Computed values

We ran r²SCAN+rVV10 shifted to the HSE06 gap on K2SrCu2Cl6 in C2/m and found that its refractive index n (λ → ∞) is 1.68, its electronic contribution to the dielectric constant is 2.81, its n at 589 nm is 1.70, its birefringence in the long-wavelength limit is 0.034, its birefringence (λ = 589 nm) is 0.034 and its V_d is 35.

We ran r²SCAN shifted to the HSE06 gap on Be2Ho2GeO7 melilite and found that its refractive index n (λ → ∞) is 1.83, its electronic contribution to the dielectric constant is 3.34, its n at 589 nm is 1.85, its birefringence in the long-wavelength limit is 0.030, its birefringence (λ = 589 nm) is 0.032 and its V_d is 59.

When PtIn6Si2O9 in Fm-3m is calculated with r²SCAN shifted to the HSE06 gap, the refractive index n (λ → ∞) is 2.40, the electronic contribution to the dielectric constant is 5.75, the n at 589 nm is 2.58, the direct absorption onset at α = 1 μm⁻¹ is 2.76 eV, the calculated optical absorption onset relative to E_g is 0.06 eV and the direct absorption onset at α = 10 μm⁻¹ is 3.24 eV.

When chalcostibite copper antimony disulfide is calculated with r²SCAN+rVV10 shifted to the HSE06 gap, the refractive index n (λ → ∞) is 3.35, the electronic contribution to the dielectric constant is 11.2, the n at 589 nm is 4.05, the birefringence in the long-wavelength limit is 0.137, the birefringence (λ = 589 nm) is 0.211 and the direct absorption onset at α = 1 μm⁻¹ is 1.73 eV.

When cubic SnCu6O8 in Fm-3m, No. 225 is calculated with r²SCAN shifted to the HSE06 gap, the refractive index n (λ → ∞) is 2.30, the electronic contribution to the dielectric constant is 5.29, the n at 589 nm is 2.53, the direct absorption onset at α = 1 μm⁻¹ is 2.49 eV, the calculated optical absorption onset relative to E_g is 0.00 eV and the direct absorption onset at α = 10 μm⁻¹ is 2.86 eV.

We ran r²SCAN+rVV10 shifted to the HSE06 gap on C10H10N2O2 in P21/c and found that its refractive index n (λ → ∞) is 1.75, its electronic contribution to the dielectric constant is 3.05, its n at 589 nm is 1.79, its birefringence in the long-wavelength limit is 0.204, its birefringence (λ = 589 nm) is 0.226 and its V_d is 19.

When monoclinic Mn5Li5O12 in C2/m, No. 12 is calculated with r²SCAN+U shifted to the HSE06 gap, the refractive index n (λ → ∞) is 2.21, the electronic contribution to the dielectric constant is 4.90, the n at 589 nm is 2.39, the birefringence in the long-wavelength limit is 0.345, the birefringence (λ = 589 nm) is 0.486 and the direct absorption onset at α = 1 μm⁻¹ is 2.29 eV.

We ran r²SCAN+rVV10 shifted to the HSE06 gap on orthorhombic Ba4OSe3 in Pmm2, No. 25 and found that its refractive index n (λ → ∞) is 2.15, its electronic contribution to the dielectric constant is 4.63, its n at 589 nm is 2.27, its birefringence in the long-wavelength limit is 0.024, its birefringence (λ = 589 nm) is 0.022 and its V_d is 12.

When monoclinic PdGeS3 in C2/m, No. 12 is calculated with r²SCAN+rVV10 shifted to the HSE06 gap, the refractive index n (λ → ∞) is 2.70, the electronic contribution to the dielectric constant is 7.30, the n at 589 nm is 2.97, the birefringence in the long-wavelength limit is 0.447, the birefringence (λ = 589 nm) is 0.545 and the direct absorption onset at α = 1 μm⁻¹ is 2.60 eV.

We ran r²SCAN+rVV10 shifted to the HSE06 gap on orthorhombic ScNa2Cl5 in Cmcm, No. 63 and found that its refractive index n (λ → ∞) is 1.64, its electronic contribution to the dielectric constant is 2.70, its n at 589 nm is 1.67, its birefringence in the long-wavelength limit is 0.047, its birefringence (λ = 589 nm) is 0.052 and its V_d is 32.

When Tm4N2S3 in C2/m is calculated with r²SCAN shifted to the HSE06 gap, the refractive index n (λ → ∞) is 2.39, the electronic contribution to the dielectric constant is 5.71, the n at 589 nm is 2.51, the birefringence in the long-wavelength limit is 0.053, the birefringence (λ = 589 nm) is 0.069 and the direct absorption onset at α = 1 μm⁻¹ is 3.34 eV.

When BiAuO3 in Pbcm is calculated with r²SCAN shifted to the HSE06 gap, the refractive index n (λ → ∞) is 2.53, the electronic contribution to the dielectric constant is 6.42, the n at 589 nm is 2.73, the birefringence in the long-wavelength limit is 0.318, the birefringence (λ = 589 nm) is 0.452 and the direct absorption onset at α = 1 μm⁻¹ is 2.26 eV.